Calculated properties

| Crystal | Symmetry | Method | Result |
|---|---|---|---|
| Pt7Ge2B2 | Cmmm | r2SCAN | electrons per atom (filled shells, Pt 5d) 8.9; band centre from the Fermi level (filled shells, Pt 5d) -3.85 eV; electrons per atom (filled shells, Ge 4s) 1.5; band centre from the Fermi level (filled shells, Ge 4s) -9.42 eV; electrons per atom (filled shells, Ge 4p) 2.7; band centre from the Fermi level (filled shells, Ge 4p) -4.79 eV |
| beta-Cu2HgI4 | I-42m | r2SCAN+rVV10 and r2SCAN | largest longitudinal e 0.29 C/m²; largest longitudinal d 10.7 pC/N; largest shear d 20.5 pC/N; size of hydrostatic d 0.0 pC/N; largest longitudinal g 124 mV m/N; largest thickness coupling k2 2.3 % |
| Li13Ag3 | Amm2 | r2SCAN | shear modulus 7 GPa; Young's modulus 19 GPa |
| KCa2PuO6 | R3 | r2SCAN | magnetisation 0.074 T |